DFT results

HSE06 + SOC gives Mg0.1875Zn0.8125O/Mg0.0625Zn0.9375O on GaN(10−10) a conduction-band edge of Mg₀.₀₆₂₅Zn₀.₉₃₇₅O above that of Mg₀.₁₈₇₅Zn₀.₈₁₂₅O of -0.150 eV, a computed bandgap of Mg₀.₁₈₇₅Zn₀.₈₁₂₅O of 2.847 eV and a computed bandgap of Mg₀.₀₆₂₅Zn₀.₉₃₇₅O of 2.605 eV.

HSE06 + SOC gives the InAs/GaAs₁₋ₓSbₓ (x = 0.9375) interface, (001) orientation, at the in-plane lattice constant of InAs a conduction-band edge of GaAs₀.₀₆₂₅Sb₀.₉₃₇₅ above that of InAs of 0.802 eV, a valence-band edge of InAs above that of GaAs₀.₀₆₂₅Sb₀.₉₃₇₅ of -0.555 eV, a computed bandgap of InAs of 0.300 eV and a computed bandgap of GaAs₀.₀₆₂₅Sb₀.₉₃₇₅ of 0.548 eV.

HSE06 + SOC predicts that the InP/InₓGa₁₋ₓAs (x = 0.5) interface, (001) orientation, at the in-plane lattice constant of AlP₀.₄₃₇₅Sb₀.₅₆₂₅ has a conduction-band edge of In₀.₅Ga₀.₅As above that of InP of -0.284 eV, a valence-band edge of InP above that of In₀.₅Ga₀.₅As of -0.422 eV, a computed bandgap of InP of 1.392 eV and a computed bandgap of In₀.₅Ga₀.₅As of 0.686 eV.

HSE06 + SOC gives Hg0.25Zn0.625Mg0.125Se/Hg0.125Mg0.875S0.625Te0.375 on InP(001) a conduction-band edge of Hg₀.₁₂₅Mg₀.₈₇₅S₀.₆₂₅Te₀.₃₇₅ above that of Hg₀.₂₅Zn₀.₆₂₅Mg₀.₁₂₅Se of 0.705 eV, a valence-band edge of Hg₀.₂₅Zn₀.₆₂₅Mg₀.₁₂₅Se above that of Hg₀.₁₂₅Mg₀.₈₇₅S₀.₆₂₅Te₀.₃₇₅ of -0.037 eV, a computed bandgap of Hg₀.₂₅Zn₀.₆₂₅Mg₀.₁₂₅Se of 1.504 eV and a computed bandgap of Hg₀.₁₂₅Mg₀.₈₇₅S₀.₆₂₅Te₀.₃₇₅ of 2.172 eV.